Calculated properties

Y3Co2Ga (P4/mmm) (-2.25% biaxial strain in the (001) plane) was studied in PBEsol+DMFT, where its Sommerfeld coefficient equals 24.882 mJ/(mol K²).
cubic Ta₃Ru (Fm3̄m, cubic) was studied in PBEsol+DMFT, where its Sommerfeld coefficient equals 5.496 mJ/(mol K²).
rhombohedral VSe₂ (R3m, rhombohedral) (P = 4 GPa) was studied in PBEsol+DMFT, where its Sommerfeld coefficient equals 12.903 mJ/(mol K²).
Within PBEsol+DMFT, cubic Rh₃Sn (Pm3̄m, cubic) is found to have a Sommerfeld coefficient of 10.344 mJ/(mol K²).